double perovskite Ca3TeO6 | HSE | calculated E_gap 5.45 eV